compound  space group  functional  remark  result  experiment
AgRhS2  P3m1  r2SCAN shifted to the HSE06 gap  -  refractive index in the long-wavelength limit 3.55; high-frequency dielectric constant 12.6; RI at 589 nm 5.36; long-wavelength birefringence 0.179; Δn(589 nm) 0.116; direct absorption onset at α = 1 μm⁻¹ 1.84 eV  -
Cs2Hg3I8  Cm  r2SCAN+rVV10 shifted to the HSE06 gap  -  refractive index in the long-wavelength limit 2.11; high-frequency dielectric constant 4.46; RI at 589 nm 2.27; long-wavelength birefringence 0.114; Δn(589 nm) 0.154; direct absorption onset at α = 1 μm⁻¹ 2.66 eV  -
RbNa2PuBr6  R3  r2SCAN+rVV10 shifted to the HSE06 gap  -  refractive index in the long-wavelength limit 1.66; high-frequency dielectric constant 2.76; RI at 589 nm 1.68; long-wavelength birefringence 0.004; Δn(589 nm) 0.005; Abbe number V_d 44  -
Cs4La3NpS8  R-3m  r2SCAN+rVV10 shifted to the HSE06 gap  -  refractive index in the long-wavelength limit 2.16; high-frequency dielectric constant 4.67; RI at 589 nm 2.35; long-wavelength birefringence 0.132; Δn(589 nm) 0.278; direct absorption onset at α = 1 μm⁻¹ 2.00 eV  -
zinc-blende CdTe  F-43m  r2SCAN shifted to the HSE06 gap + SOC  -  refractive index in the long-wavelength limit 2.69; high-frequency dielectric constant 7.23; RI at 589 nm 3.05; direct absorption onset at α = 1 μm⁻¹ 1.43 eV; calculated excess of the optical onset over the energy gap 0.12 eV; direct absorption onset at α = 10 μm⁻¹ 2.54 eV  refractive index = 2.75 (zincblende, at 1400 nm, 300 K), electronic permittivity = 7.3 (single crystal, 293 K, polished on pitch, infrared reflectivity)
BaAuF6  P-1  r2SCAN shifted to the HSE06 gap  -  refractive index in the long-wavelength limit 1.80; high-frequency dielectric constant 3.25; RI at 589 nm 1.90; long-wavelength birefringence 0.183; Δn(589 nm) 0.340; direct absorption onset at α = 1 μm⁻¹ 2.65 eV  -
Mg2FeNbO6  R3  r2SCAN+U shifted to the HSE06 gap  -  refractive index in the long-wavelength limit 2.08; high-frequency dielectric constant 4.35; RI at 589 nm 2.15; long-wavelength birefringence 0.070; Δn(589 nm) 0.076; Abbe number V_d 22  -
RbAuGa2Br8  P-3  r2SCAN+rVV10 shifted to the HSE06 gap  -  refractive index in the long-wavelength limit 1.95; high-frequency dielectric constant 3.79; RI at 589 nm 2.01; long-wavelength birefringence 0.006; Δn(589 nm) 0.006; direct absorption onset at α = 1 μm⁻¹ 3.37 eV  -
LiSGaF (LiSrGaF6)  -  r2SCAN shifted to the HSE06 gap  -  refractive index in the long-wavelength limit 1.42; high-frequency dielectric constant 2.01; RI at 589 nm 1.42; long-wavelength birefringence 0.003; Δn(589 nm) 0.003; Abbe number V_d 110  -
YCuSnSe3  P2_1/m  r2SCAN shifted to the HSE06 gap  -  refractive index in the long-wavelength limit 2.96; high-frequency dielectric constant 8.78; RI at 589 nm 3.37; long-wavelength birefringence 0.061; Δn(589 nm) 0.089; direct absorption onset at α = 1 μm⁻¹ 2.36 eV  -
C13H21NO4S  C2  r2SCAN+rVV10 shifted to the HSE06 gap  -  refractive index in the long-wavelength limit 1.64; high-frequency dielectric constant 2.70; RI at 589 nm 1.66; long-wavelength birefringence 0.012; Δn(589 nm) 0.013; Abbe number V_d 70  -
Mg3Ga2S6  R3  r2SCAN shifted to the HSE06 gap  -  refractive index in the long-wavelength limit 2.10; high-frequency dielectric constant 4.42; RI at 589 nm 2.18; long-wavelength birefringence 0.010; Δn(589 nm) 0.016; Abbe number V_d 19  -
TaOI2Cl  C2/m  r2SCAN+rVV10 shifted to the HSE06 gap  -  refractive index in the long-wavelength limit 2.42; high-frequency dielectric constant 5.87; RI at 589 nm 2.77; long-wavelength birefringence 0.312; Δn(589 nm) 0.580; direct absorption onset at α = 1 μm⁻¹ 2.25 eV  -
KPaBr5  C2/c  r2SCAN+rVV10 shifted to the HSE06 gap  -  refractive index in the long-wavelength limit 1.76; high-frequency dielectric constant 3.09; RI at 589 nm 1.79; long-wavelength birefringence 0.059; Δn(589 nm) 0.064; Abbe number V_d 35  -
K2ZnNp3O12  C2/m  r2SCAN shifted to the HSE06 gap  -  refractive index in the long-wavelength limit 1.99; high-frequency dielectric constant 3.94; RI at 589 nm 2.06; long-wavelength birefringence 0.046; Δn(589 nm) 0.084; Abbe number V_d 17  -
ZnIn2Se2S2  C2  r2SCAN+rVV10 shifted to the HSE06 gap  -  refractive index in the long-wavelength limit 2.49; high-frequency dielectric constant 6.21; RI at 589 nm 2.73; long-wavelength birefringence 0.063; Δn(589 nm) 0.149; direct absorption onset at α = 1 μm⁻¹ 2.27 eV  -
double perovskite Ba2TmNbO6  -  r2SCAN shifted to the HSE06 gap  4f levels left out  refractive index in the long-wavelength limit 2.06; high-frequency dielectric constant 4.24; RI at 589 nm 2.11; Abbe number V_d 31; direct absorption onset at α = 1 μm⁻¹ 4.73 eV; calculated excess of the optical onset over the energy gap 0.23 eV  -
MgV2O2F8  C2/m  r2SCAN+rVV10 shifted to the HSE06 gap  -  refractive index in the long-wavelength limit 1.62; high-frequency dielectric constant 2.63; RI at 589 nm 1.65; long-wavelength birefringence 0.199; Δn(589 nm) 0.212; Abbe number V_d 35  -
SrAl2TiO6  C2/c  r2SCAN shifted to the HSE06 gap  -  refractive index in the long-wavelength limit 1.75; high-frequency dielectric constant 3.08; RI at 589 nm 1.78; long-wavelength birefringence 0.088; Δn(589 nm) 0.092; Abbe number V_d 44  -
RbKAg2Br4  I222  r2SCAN+rVV10 shifted to the HSE06 gap  -  refractive index in the long-wavelength limit 1.88; high-frequency dielectric constant 3.54; RI at 589 nm 1.95; long-wavelength birefringence 0.114; Δn(589 nm) 0.126; Abbe number V_d 16  -
Ag2Mn3Br8  R-3m  r2SCAN+U+rVV10 shifted to the HSE06 gap  -  refractive index in the long-wavelength limit 1.99; high-frequency dielectric constant 3.95; RI at 589 nm 2.04; long-wavelength birefringence 0.027; Δn(589 nm) 0.031; Abbe number V_d 26  -
CaAcPH2  Cmcm  r2SCAN shifted to the HSE06 gap  -  refractive index in the long-wavelength limit 2.80; high-frequency dielectric constant 7.85; RI at 589 nm 3.30; long-wavelength birefringence 0.107; Δn(589 nm) 0.201; direct absorption onset at α = 1 μm⁻¹ 1.72 eV  -
LiTl2Pu3O12  R-3m  r2SCAN shifted to the HSE06 gap  -  refractive index in the long-wavelength limit 2.30; high-frequency dielectric constant 5.27; RI at 589 nm 2.50; long-wavelength birefringence 0.178; Δn(589 nm) 0.359; direct absorption onset at α = 1 μm⁻¹ 2.71 eV  -
K3Sc2USe6  C2/m  r2SCAN+rVV10 shifted to the HSE06 gap  -  refractive index in the long-wavelength limit 2.59; high-frequency dielectric constant 6.70; RI at 589 nm 2.12; long-wavelength birefringence 0.488; Δn(589 nm) 0.326; direct absorption onset at α = 1 μm⁻¹ 1.15 eV  -
Zn(NH3)2Se4  P2_1  r2SCAN+rVV10 shifted to the HSE06 gap  -  refractive index in the long-wavelength limit 2.36; high-frequency dielectric constant 5.55; RI at 589 nm 2.72; long-wavelength birefringence 0.378; Δn(589 nm) 0.647; direct absorption onset at α = 1 μm⁻¹ 1.97 eV  -
NaAgFeF6  P4_2nm  r2SCAN+U shifted to the HSE06 gap  -  refractive index in the long-wavelength limit 1.70; high-frequency dielectric constant 2.88; RI at 589 nm 1.98; long-wavelength birefringence 0.095; Δn(589 nm) 0.326; direct absorption onset at α = 1 μm⁻¹ 2.18 eV  -
RbNaWS4  P21/m  r2SCAN+rVV10 shifted to the HSE06 gap  -  refractive index in the long-wavelength limit 2.24; high-frequency dielectric constant 5.00; RI at 589 nm 2.43; long-wavelength birefringence 0.027; Δn(589 nm) 0.062; direct absorption onset at α = 1 μm⁻¹ 2.89 eV  -
Cs5KF6  C2/m  r2SCAN shifted to the HSE06 gap  -  refractive index in the long-wavelength limit 1.51; high-frequency dielectric constant 2.28; RI at 589 nm 1.52; long-wavelength birefringence 0.001; Δn(589 nm) 0.001; Abbe number V_d 77  -
Bi3Se4Br  C2/m  r2SCAN+rVV10 shifted to the HSE06 gap  -  refractive index in the long-wavelength limit 3.44; high-frequency dielectric constant 11.8; RI at 589 nm 4.32; long-wavelength birefringence 0.407; Δn(589 nm) 0.904; direct absorption onset at α = 1 μm⁻¹ 1.75 eV  -
YScW2N6  C2/c  r2SCAN shifted to the HSE06 gap  -  refractive index in the long-wavelength limit 2.56; high-frequency dielectric constant 6.56; RI at 589 nm 2.73; long-wavelength birefringence 0.099; Δn(589 nm) 0.135; Abbe number V_d 11  -
HfMoO4  C2/m  r2SCAN+U shifted to the HSE06 gap  -  refractive index in the long-wavelength limit 2.32; high-frequency dielectric constant 5.38; RI at 589 nm 2.38; long-wavelength birefringence 0.351; Δn(589 nm) 0.295; direct absorption onset at α = 1 μm⁻¹ 1.78 eV  -
CsCuRhCl6  C2  r2SCAN+rVV10 shifted to the HSE06 gap  -  refractive index in the long-wavelength limit 1.87; high-frequency dielectric constant 3.50; RI at 589 nm 1.96; long-wavelength birefringence 0.116; Δn(589 nm) 0.173; direct absorption onset at α = 1 μm⁻¹ 2.48 eV  -